formula  space group  case  method  result
orthorhombic bismuth oxysulphide  Pnnm, orthorhombic  CB electrons  HSE06 + spin-orbit coupling  (S²σ/τ)_max at room temperature 3.0 ×10¹⁰ W/(m K² s); (S²σ/τ)_max at T = 600 K 10 ×10¹⁰ W/(m K² s); (S²σ/τ)_max at T = 900 K 21 ×10¹⁰ W/(m K² s)
θ-aluminium oxide  -  Mg–Hf defect pair (Mg_Al–Hf_Al)  r²SCAN  trap level E_t − E_v (0/−) 5.26 eV; trap level E_t − E_v (−/2−) 5.39 eV
triclinic C20H26Cl4F2N8P4  P-1, triclinic  -  HSE  computed bandgap energy 4.8 eV
monoclinic Rb2Li2P2Se6  C2/m, monoclinic  -  HSE  computed minimum direct band gap 2.31 eV; computed E_gap with SO coupling 2.26 eV